Simulation summary

At the r2SCAN+rVV10 level, C11H9ClN2 in P-1 shows a m_e* of 3.60 m0.
At the PBEsol level, CsK2LaI6 in R3 shows an average ε_∞ of 3.140, a direction-averaged n(0) of 1.772 and a double refraction (n_e − n_o) of 0.012.
At the r2SCAN level, tetragonal Cr4 Mo5 V1 in P4/mmm, no. 123 shows a color coordinate L* of 82, an a* value of 0.00, a color parameter b* of 1 and a chroma C* of 1.
According to a learned potential (on structures that it relaxed and DFT didn't), rhombohedral Ni1 O3 Sn1 in R-3, no. 148 (ion: Cu, by: interstitial, directions: 1) has a ML-potential diffusion barrier for interstitial copper along the most favourable path of 1.77 eV.
At the r2SCAN+D3(BJ) level, Al3AsSb2 in P3m1 shows a calculated lowest direct band-gap energy E_dir of 0.847 eV.
At the r2SCAN+rVV10 shifted to the HSE06 gap level, trigonal Br6 K2 Np1 in P-31m, no. 162 shows a refractive index perpendicular to the c axis at 589 nm of 1.76 and a refractive index for 589 nm light polarised parallel to the c-axis of 1.75.
According to r2SCAN, clinoatacamite (Cu2(OH)3Cl) has a splitting between the top valence band and the next same-spin band of 0.17 eV.
At the PBEsol level, rhombohedral ordered Cd0.25Zn0.75Se0.75Te0.25 in R3m, no. 160 shows a m_e* of 0.07 m0.
According to r2SCAN, monoclinic Ir1 La2 Ni1 O6(11-3) in P2_1/c, no. 14 (terminated by O over 3 O) has a surface formation energy of 1.38 J/m^2.
According to HSE06, monoclinic O8 Ru3 Sr2 in C2/m, no. 12 has a calculated VBM–CBM gap of 1.90 eV.
According to r2SCAN, monoclinic Bi1 Cu1 O2 in P2_1/m, no. 11 has a K_0 of 49 GPa.
According to r2SCAN+U, monoclinic Ce2 F12 Tl5 in C2/m, no. 12 has an enthalpy of formation of -2.99 eV atom⁻¹.
At the mBJ level, tetragonal Ge2 Nb1 O8 Sc1 in I-4m2, no. 119 (remark: doubtful) shows a direction-averaged hole mass m_h (harmonic mean) of 3.617 m0.
According to HSE06+D3, orthorhombic Ba1 S3 Sn1 in Pnma, no. 62 has a calculated E_g (direct) of 1.97 eV, a ρ_calc of 5.00 g/cm3 and an energy above the lowest-energy combination of other phases of -31 meV/atom. Experimentally, Ba1 S3 Sn1 (monoclinic) has a density of 4.14 g/cm³ (experimental).
According to r2SCAN+rVV10, P-3m1 Sc2C(01-11) on P-421m BaS3(100) (remark: this method failed a lab check: work of separation) has a work of separation of 2.99 J/m^2.
At the r2SCAN+U level, VO2(M1) (remark: without LO-TO splitting) shows a highest phonon wavenumber at q = 0 (without LO–TO splitting) of 820 1/cm. Experiment gives it a highest zone-centre phonon of 710 cm⁻¹ (low-temperature phase, infrared-active, E perpendicular to a_m, infrared spectroscopy).